Simulation summary

| compound | symmetry | theory | ε′(633 nm) | ε_2 at 633 nm |
|---|---|---|---|---|
| NbPdSi | Pnma | r²SCAN | 6.5 | 23 |
| Sc2ZnS | Cmcm | r²SCAN | -6.7 | 9.3 |